First-principles data

Q: What does r2SCAN+U give for Mg2MnSc2V3O2(PO4)4(OH)F (P1)?
A: The D_calc is 3.15 g/cm³ and the energy relative to competing phases is 109 meV per atom.

Task: estimate the r2SCAN+D3 result for orthorhombic perovskite sodium trifluoromanganate (remark: in its own antiferromagnetic order).
Answer: magnetic moment per atom 0.00 Bohr magnetons per atom

Q: What does r2SCAN+U give for lithium copper pyrophosphate (Li2CuP2O7) (C2/c)?
A: The ΔHf is -2.32 eV atom⁻¹.

Task: estimate the r²SCAN result for CsNaWCl6 (P312).
Answer: lowest zone-center optical phonon frequency (negative if imaginary) 18.23 cm-1

Task: estimate the r²SCAN result for MgAl2GeO6 (P21/c).
Answer: bulk modulus B 167 GPa

Q: What does DFT-LDA give for a two-dimensional crystal of PbZnSeTe (180°-twisted bilayer, Se-on-Zn stacking) (remark: doubtful)?
A: The CBM depth below vacuum is 4.79 eV.

Q: What does r²SCAN give for Nb8Os(631) surface (I4/mmm)?
A: The surface formation energy is 2.71 J m⁻².

Task: estimate the r²SCAN result for hexagonal gadolinium indate.
Answer: gadolinium 5d occupation number per atom 1.1, centre of gravity of the occupied Gd 5d states with respect to the top of the valence band -2.17 eV, gadolinium 4f occupation number per atom 7.1, centre of gravity of the occupied Gd 4f states with respect to the top of the valence band -1.98 eV, indium 5s occupation number per atom 0.6 and centre of gravity of the occupied In 5s states with respect to the top of the valence band -4.74 eV

Task: estimate the r²SCAN result for ordered Mg7In0.5Al0.5 (P4/mmm).
Answer: shear modulus G 23.6 GPa, elastic modulus 59.7 GPa, Poisson's ratio 0.27, D_calc 2.27 g/cm³, inverse volume compressibility 42.5 GPa and AU 0.28

In the lab, Cu12Sb4S13 (I-43m) shows a Young's modulus of 34 GPa (tetrahedrite, synthetic) and a Poisson's ratio of 0.34 (tetrahedrite, synthetic).
Task: estimate the BLYP result for Cu12Sb4S13 (I-43m).
Answer: modulus of elasticity in shear (isotropic) 14.3 GPa, effective isotropic Young modulus Y 38.9 GPa, orientation-averaged Poisson's ratio 0.361, c11 66.5 GPa, c12 36.6 GPa and c13 36.6 GPa

Task: estimate the r2SCAN+rVV10 result for CsZr2Br9 (P2/c).
Answer: ΔE_hull 1 meV per atom, cohesive energy 3.88 eV atom⁻¹ and D_calc 4.30 g/cm³

Q: What does r²SCAN give for MgCuSi (P4/nmm) (remark: metallic, and in good metals electrons carry most of the heat)?
A: The bulk-to-shear modulus ratio is 1.92, the speed of longitudinal sound waves is 6.13 km s⁻¹, the transverse sound velocity is 3.40 km s⁻¹, the mean sound speed is 3.78 km s⁻¹, the T_Debye is 450 K and the κph,min is 1.1 W/(m·K).

Q: What does r2SCAN+rVV10 give for BaSrSiS4 (P21/m)?
A: The effective mass of electrons is 1.10 m_0.

Task: estimate the r²SCAN result for B 1s in Sr7Hf(BO3)6 (R-3) (reference: ZrB2, in space group 191).
Answer: binding energy with respect to the top of the valence band 188.86 eV, core-level ΔEb 0.96 eV, initial-state component of the XPS chemical shift -1.99 eV and final-state contribution to the CLS 2.95 eV

Q: What does PET-OMat-S (machine-learned potential) give for TiTaWAl (P4mm)?
A: The lowest zone-center optical phonon frequency (negative if imaginary) is 134.9 cm-1.

Q: What does SCAN+rVV10 give for Li2ScGaTe4 (I-4)?
A: The effective mass of electrons is 0.59 m_0.

Q: What does r²SCAN give for Cs2SnGe3O9 (P63/m) (600 K)?
A: The wavenumber below which modes carry 50% of the heat in a polycrystal with 100 nm grains is 47 cm-1 and the wavenumber below which modes carry 90% of the heat in a polycrystal with 100 nm grains is 274 cm-1.

Task: estimate the r²SCAN result for Pd6Al2B (Fm-3m).
Answer: absorptive part of the interband relative permittivity at 0.5 eV 26, absorptive part of the interband relative permittivity at 0.75 eV 15, absorptive part of the interband relative permittivity at 1 eV 33, absorptive part of the interband relative permittivity at 1.25 eV 47, absorptive part of the interband relative permittivity at 1.5 eV 43 and absorptive part of the interband relative permittivity at 2 eV 22

Task: estimate the r²SCAN result for YSc2GaO (P4/mmm).
Answer: absorption cross section per particle volume (C_abs/V) for a small sphere immersed in water, 400 to 700 nm 18 μm²/μm³ and absorption cross section per particle volume (C_abs/V) for a small sphere immersed in water, 700 to 1350 nm 4.5 μm²/μm³

Q: What does r²SCAN give for TiCr2P3 (Pm)?
A: The calculated E_gap is 0.00 eV.

Task: estimate the r2SCAN with HSE06 band edges result for v_Ca in two-layer pseudowollastonite (monocalcium silicate) (direct coordinates 0.25 0.25 0, Wyckoff symbol 4c) (remark: further charges may be stable).
Answer: (−/2−) charge transition level above the VBM 2.33 eV and (−/2−) charge transition level below the CBM 4.21 eV

Q: What does r²SCAN give for HfMnFe (Imma)?
A: The volume magnetization μ0M is 0.89 T and the DOS spin polarization at EF is 33 %.

Q: What does r2SCAN+D3 give for BaSrTi2O6 (Fm-3m)?
A: The ΔHf is -3.47 eV atom⁻¹.

Q: What does r2SCAN+rVV10 give for NdAl3Br12 (P3121)?
A: The Bader partial charge averaged over Nd sites is 2.04 e, the Bader partial charge averaged over Al sites is 2.36 e and the Bader partial charge averaged over Br sites is -0.76 e.

Q: What does r²SCAN give for BePt4S5 (I-4m2)?
A: The calculated E_gap is 1.05 eV.

Task: estimate the r2SCAN+rVV10 result for WMo3Se2S6 (P-6m2).
Answer: average W vibrational frequency ωav 173 cm-1, average Mo vibrational frequency ωav 243 cm-1, average Se vibrational frequency ωav 198 cm-1 and average S vibrational frequency ωav 322 cm-1

Q: What does r²SCAN give for Ba2NiSn3 (Fmmm)?
A: The density of states at the Fermi level with spin-orbit coupling is 0.64 per eV per atom.

Task: estimate the HSE result for Ca4N2HBr (R-3m).
Answer: calculated E_gap 3.24 eV

Q: What does r2SCAN+rVV10 give for CrSb2Se4 (C2/m)?
A: The density of states at the Fermi level is 0.19 per eV per atom.

Task: estimate the r2SCAN+rVV10 result for Pnma CoB(110) on Imma Zn2SnO4(001) [spinel (100)], fit 3.
Answer: shortest nearest-neighbour distance across the interface 1.35 Å and potential step due to the interface dipole 0.855 eV

Task: estimate the r2SCAN+D3 result for UB2 (P6/mmm).
Answer: spin moment per U atom 0.98 μB

Task: estimate the r2SCAN with the coupling to phonons result for β-divanadium nitride (P-31m).
Answer: γ (r2SCAN, with SOC correction if any) 5.45 mJ/(mol K²)